Crystal	Space group	Method	Result
cubic Nb3Mn	Pm-3n	r2SCAN	volume of the unit cell 137.9 Å³; number of atoms in the cell 8
tetragonal Zr2GeSiO8	I-4	PBE	volume of the unit cell 251.2 Å³; number of formula units Z 2
monoclinic Sc3AlN4	Pm	SevenNet-l3i5 (machine-learned potential)	volume of the unit cell 102.1 Å³; number of formula units Z 1
Tl2WO3(TeO3)	P213	r2SCAN	volume of the unit cell 661.6 Å³; number of atoms in the cell 40
rhombohedral Ni2SbTe2	R3m	r²SCAN+rVV10	volume of the unit cell (hexagonal axes, Z = 3) 324.3 Å³
monoclinic Pb2CrSbO6	C2/m	HISS	volume of the unit cell (20 atoms) 245.1 Å³
Pb2Sn2Se2TeS	Pmm2	vdW-DF2	volume of the unit cell (8 atoms) 269.2 Å³
trigonal CaSn2	P-3m1	PBEsol	volume of the unit cell 88.07 Å³; number of formula units Z 1